DFT results

Calculations on BaP3 [P2_1/c, monoclinic] (T = 300 K) with r²SCAN+rVV10 yield a lattice thermal conductivity along the a axis of 1.9 W/m·K, a κ_lat (b axis) of 1.5 W/m·K and a c-axis phonon thermal conductivity kph of 2.0 W/m·K.
Calculations on GaNbO4 [C2/m, monoclinic] (T = 600 K) with r2SCAN yield a lattice thermal conductivity along the a axis of 3.9 W/m·K, a κ_lat (b axis) of 5.7 W/m·K and a c-axis phonon thermal conductivity kph of 4.5 W/m·K.
Calculations on Sr2PtSnO6 [P2_1/c, monoclinic] (T = 300 K) with r2SCAN yield a lattice contribution to the thermal conductivity of 3.8 W/m·K, an isotopically pure lattice thermal conductivity of 3.8 W/m·K, a lattice contribution to the thermal conductivity with 100 nm grains of 2.9 W/m·K, a lattice thermal diffusivity (D_lat) of 1.4 mm²/s, a constant-volume volumetric heat capacity ρc_v of 2.61 MJ/(m³ K) and a heat-capacity-weighted anharmonic linewidth-to-frequency ratio in percent of 3.0.
With r2SCAN, we obtain for Al3O3N [R-3m] (at 300 K) a lattice thermal conductivity along the a axis of 40 W/m·K, a κ_lat (b axis) of 40 W/m·K and a c-axis phonon thermal conductivity kph of 46 W/m·K.
With r²SCAN+U, we obtain for YCrTeO6 [P-31c, trigonal] (T = 600 K) a lattice thermal conductivity along the a axis of 6.8 W/m·K, a κ_lat (b axis) of 6.8 W/m·K and a c-axis phonon thermal conductivity kph of 4.6 W/m·K.
With r2SCAN, we obtain for Ca2RhTiO6 [P21/c] (at 600 K) a lattice thermal conductivity along the a axis of 3.1 W/m·K, a κ_lat (b axis) of 3.2 W/m·K and a c-axis phonon thermal conductivity kph of 3.5 W/m·K.
Calculations on AuPS2 [Pm, monoclinic] (T = 300 K) with r²SCAN+rVV10 yield a lattice contribution to the thermal conductivity of 11 W/m·K, an isotopically pure lattice thermal conductivity of 11 W/m·K, a lattice contribution to the thermal conductivity with 100 nm grains of 7.4 W/m·K, a lattice thermal diffusivity (D_lat) of 6.4 mm²/s, a constant-volume volumetric heat capacity ρc_v of 1.64 MJ/(m³ K) and a heat-capacity-weighted anharmonic linewidth-to-frequency ratio in percent of 1.7.
Calculations on Ba2MgP2 [Cmc21] (at 300 K) with r²SCAN+rVV10 yield a lattice contribution to the thermal conductivity of 2.8 W/m·K, an isotopically pure lattice thermal conductivity of 2.8 W/m·K, a lattice contribution to the thermal conductivity with 100 nm grains of 1.9 W/m·K, a lattice thermal diffusivity (D_lat) of 2.1 mm²/s, a constant-volume volumetric heat capacity ρc_v of 1.29 MJ/(m³ K) and a heat-capacity-weighted anharmonic linewidth-to-frequency ratio in percent of 1.7.
With r²SCAN+rVV10, we obtain for alpha-Hg2MoO4 [C2/c, monoclinic] (T = 600 K) a lattice contribution to the thermal conductivity of 1.2 W/m·K, an isotopically pure lattice thermal conductivity of 1.2 W/m·K, a lattice contribution to the thermal conductivity with 100 nm grains of 1.0 W/m·K, a lattice thermal diffusivity (D_lat) of 0.49 mm²/s, a constant-volume volumetric heat capacity ρc_v of 2.42 MJ/(m³ K) and a heat-capacity-weighted anharmonic linewidth-to-frequency ratio in percent of 7.4.
Calculations on Mg2NiF6 [P42/mnm] (at 600 K) with r²SCAN+U yield a lattice thermal conductivity along the a axis of 6.0 W/m·K, a κ_lat (b axis) of 6.0 W/m·K and a c-axis phonon thermal conductivity kph of 8.1 W/m·K.
With r2SCAN, we obtain for KCr3Se3 [P6_3/m, hexagonal] (T = 300 K) a lattice thermal conductivity along the a axis of 0.48 W/m·K, a κ_lat (b axis) of 0.48 W/m·K and a c-axis phonon thermal conductivity kph of 5.5 W/m·K.
With r²SCAN+rVV10, we obtain for AuSbSe [Cm, monoclinic] (T = 300 K) (remark: metallic, and in good metals electrons carry most of the heat; the lattice part leaves out scattering by electrons, so may be too high) a lattice thermal conductivity along the a axis of 1.9 W/m·K, a κ_lat (b axis) of 8.6 W/m·K and a c-axis phonon thermal conductivity kph of 4.0 W/m·K.